Computed values

HSE06+D3 run on BiSeI (P63mc) finished: cell volume V (Z = 2) = 211.8 Å³
DFT-r2SCAN run on NaIO3 (Pnma, #62) finished: cell volume V (20 atoms) = 295.6 Å³
DFT-r2SCAN run on CoIn (P6/mmm, #191) finished: cell volume V (6 atoms) = 106.5 Å³
r²SCAN+rVV10 run on CsAgCl2 (I-4m2) finished: cell volume V = 237.9 Å³, number of atoms in the cell = 8, volume per atom = 29.74 Å³
r²SCAN+rVV10 run on NaVF6 (R-3) finished: cell volume V (hexagonal axes, Z = 3) = 284.4 Å³
DFT-r2SCAN run on AgCdF3 (R3c) finished: cell volume V (hexagonal axes, Z = 6) = 450.0 Å³, volume per atom = 15.00 Å³
DFT-PBEsol run on ZrTiAs2TeSe (Imm2, #44) finished: cell volume V = 237.6 Å³, number of formula units Z = 2
RPBE run on CoCuGe2 (Pnnm) finished: cell volume V (Z = 2) = 120.4 Å³, volume per atom = 15.05 Å³
DFT-r2SCAN run on La4Fe4Si3Ge5 (Cm) finished: cell volume V = 597.7 Å³, number of formula units Z = 2
DFT-r2SCAN run on LaTh3Cr8Si8 (P4/mmm, #123) finished: cell volume V (Z = 1) = 362.0 Å³, volume per atom = 18.10 Å³
r²SCAN+rVV10 run on KBaCrS4 (P21/m, #11) finished: cell volume V (Z = 2) = 370.0 Å³
DFT-PBE run on CoCuAl (P3m1, #156) finished: cell volume V = 37.45 Å³, number of atoms in the cell = 3